Computed values

Crystal, Space group, Case, Method, Result, observed
SrMg3(CO3)4, "R32, No. 155", -, r2SCAN, vibrational entropy (50 K) 16 J/(mol K); vibrational entropy (100 K) 70 J/(mol K); vibrational entropy (200 K) 198 J/(mol K); vibrational entropy (298 K) 306 J/(mol K); vibrational entropy (600 K) 558 J/(mol K); vibrational entropy (1000 K) 782 J/(mol K), -
Ba2Cu2ThSe5, "C2/m, No. 12", -, r²SCAN+rVV10, isochoric heat capacity (50 K) 112 J/(mol K); isochoric heat capacity (100 K) 193 J/(mol K); isochoric heat capacity (200 K) 233 J/(mol K); isochoric heat capacity (298 K) 242 J/(mol K); isochoric heat capacity (600 K) 247 J/(mol K); isochoric heat capacity (1000 K) 249 J/(mol K), -
MgVCr2C2, "P63/mmc, No. 194", "double counting: fixed, bands: pbesol, kelvin: 600", PBEsol+DMFT at 600 K with a fixed double counting, "magnetic ions' share of the states at the poorer edge of the gap by DMFT, taken as 0 if there is no gap or a wide band sets it 0.00 %; electronic heat capacity coefficient by DMFT 19.2 mJ/(mol K²)", -
Na6(SO4)2ClF, Fm-3m, -, r2SCAN, isochoric heat capacity (50 K) 72 J/(mol K); isochoric heat capacity (100 K) 184 J/(mol K); isochoric heat capacity (200 K) 286 J/(mol K); isochoric heat capacity (298 K) 337 J/(mol K); isochoric heat capacity (600 K) 405 J/(mol K); isochoric heat capacity (1000 K) 430 J/(mol K), -
NbCoIrAl, "F-43m, No. 216", -, r2SCAN, energy above hull 0.0 meV/atom; cohesive energy 6.14 eV/atom; states at Fermi level 0.05 per eV per atom; unenhanced Sommerfeld coefficient 0.48 mJ/(mol K²); density 10.71 g/cm³; formation energy with spin-orbit coupling -0.672 eV/atom, -
CrTaTe4, "C2/m, No. 12", -, r²SCAN+rVV10, energy above hull 18 meV/atom; cohesive energy 4.08 eV/atom; states at Fermi level 0.13 per eV per atom; unenhanced Sommerfeld coefficient 1.80 mJ/(mol K²); density 7.42 g/cm³; formation energy with spin-orbit coupling -0.393 eV/atom, -
Fe, Fm-3m, at 7.5 GPa, PET-OMAD-S (machine-learned potential), mean linear thermal expansion coefficient at 300 K 10.33 10⁻⁶/K; mean Grüneisen parameter at 300 K 2.708; heat capacity at constant pressure at 300 K 22.97 J/(mol K); entropy at 298.15 K 23.69 J/(mol K), "Fe (Im-3m) at ambient pressure: heat capacity 25.1 J/(mol K) (solid); Fe (bcc, Im-3m) at ambient pressure: Grüneisen parameter 1.6; Fe (cubic) at ambient pressure: linear thermal expansion coefficient 11.5 10⁻⁶/K (273 to 293 K); Fe (α cubic, Im-3m) at ambient pressure: standard entropy 27 J/(mol K)"
TiNbO4, "C2/m, No. 12", -, r²SCAN+U, vibrational entropy (50 K) 4.8 J/(mol K); vibrational entropy (100 K) 21.6 J/(mol K); vibrational entropy (200 K) 66.6 J/(mol K); vibrational entropy (298 K) 107.4 J/(mol K); vibrational entropy (600 K) 196.2 J/(mol K); vibrational entropy (1000 K) 268.8 J/(mol K), -
CaNiGe3, Cmmm, -, r2SCAN, energy above hull 0.0 meV/atom; cohesive energy 4.13 eV/atom; states at Fermi level 0.32 per eV per atom; unenhanced Sommerfeld coefficient 3.75 mJ/(mol K²); density 5.71 g/cm³, -
La2Co2Ga2C, "C2/m, No. 12", -, r2SCAN, energy above hull 14 meV/atom; cohesive energy 4.82 eV/atom; states at Fermi level 0.46 per eV per atom; unenhanced Sommerfeld coefficient 7.56 mJ/(mol K²); density 6.92 g/cm³, -
Mg3Y4Co2, "P2/m, No. 10", -0.75% axial strain in the [100] direction, PBEsol+DMFT, electronic heat capacity coefficient γ 22.230 mJ/(mol K²), -
CeIrSb, "Pnma, No. 62", -, r2SCAN, energy above hull 0.0 meV/atom; cohesive energy 5.54 eV/atom; states at Fermi level 1.06 per eV per atom; unenhanced Sommerfeld coefficient 7.47 mJ/(mol K²); density 11.22 g/cm³; formation energy with spin-orbit coupling -0.983 eV/atom, -